First-principles data

Within hybrid DFT (HSE06), KClO4 in Pnma is found to have a calculated smallest direct band-gap energy E_g,dir of 7.95 eV. Experiment gives it a band gap of 6.0 eV (approximate value).

Y2MnFeO6 in P21/c was studied in hybrid DFT (HSE06), where its calculated smallest direct band-gap energy E_g,dir equals 2.65 eV.

Fr2NbOF5 in I4mm was studied in hybrid DFT (HSE06), where its calculated smallest direct band-gap energy E_g,dir equals 6.30 eV, its calculated band gap including spin-orbit coupling equals 6.15 eV and its calculated smallest same-k valence-to-conduction gap with SOC equals 6.15 eV.

K2(NH3)H2 in Cm was studied in r²SCAN+rVV10, where its calculated smallest direct band-gap energy E_g,dir equals 3.85 eV.

La5O2NS4 in C2/m was studied in GW (G0W0@r²SCAN), where its calculated smallest direct band-gap energy E_g,dir equals 3.01 eV, its renormalisation factor Z at the valence-band maximum equals 0.74, its QP renormalization factor Z_CBM equals 0.80, its calculated band gap including spin-orbit coupling equals 2.40 eV and its calculated smallest same-k valence-to-conduction gap with SOC equals 3.00 eV.

Within hybrid DFT (HSE06), Rb2Cu2ZrTe4 in C222 is found to have a calculated smallest direct band-gap energy E_g,dir of 2.08 eV, a calculated band gap including spin-orbit coupling of 1.81 eV and a calculated smallest same-k valence-to-conduction gap with SOC of 2.05 eV.

Ho3TaO7 in C2221 was studied in GW (G0W0@r²SCAN) (remark: 4f levels left out), where its calculated smallest direct band-gap energy E_g,dir equals 5.98 eV, its renormalisation factor Z at the valence-band maximum equals 0.77, its QP renormalization factor Z_CBM equals 0.81, its calculated band gap including spin-orbit coupling equals 5.67 eV and its calculated smallest same-k valence-to-conduction gap with SOC equals 5.88 eV.

Within HSE06+D3, BePo in F-43m is found to have a calculated smallest direct band-gap energy E_g,dir of 2.87 eV and a volumetric mass density of 7.67 g cm⁻³. In the lab, it shows a density of 7.3 g/cm³ (sphalerite).

Within hybrid DFT (HSE06), YSeF in R-3m is found to have a calculated smallest direct band-gap energy E_g,dir of 3.46 eV, a calculated band gap including spin-orbit coupling of 2.42 eV and a calculated smallest same-k valence-to-conduction gap with SOC of 3.39 eV.

SnSbAsSe in R3m was studied in hybrid DFT (HSE06), where its calculated smallest direct band-gap energy E_g,dir equals 1.95 eV, its calculated band gap including spin-orbit coupling equals 1.25 eV and its calculated smallest same-k valence-to-conduction gap with SOC equals 1.84 eV.

rhombohedral KIO3 was studied in DFT (r2SCAN), where its calculated smallest direct band-gap energy E_g,dir equals 2.93 eV and its calculated band gap including spin-orbit coupling equals 2.70 eV. Experiment gives KIO3 (P1) an optical gap of 4.02 eV (single crystal, 298 K, optical absorption edge).

Within hybrid DFT (HSE06), PdInF6 in P-1 is found to have a calculated smallest direct band-gap energy E_g,dir of 2.56 eV.